DFT results

compound & space group & functional & remark & n type limit below conduction band [eV] \\
\hline
tetragonal CuCaSF & P4/nmm & r2SCAN with HSE06 band edges & - & 1.93 \\
Tb3WO6(BO3) & P63 & r2SCAN with HSE06 band edges & only lower bounds & 0.11 \\
orthorhombic ZnCa₂O₃ & Cmc2₁ & r2SCAN with HSE06 band edges & - & 0.19 \\
tetragonal BeCd₃S₄ & I4̄2m & r2SCAN with HSE06 band edges & - & -0.34 \\
ferroelectric TaLiO₃ & - & r2SCAN with HSE06 band edges & - & 0.33 \\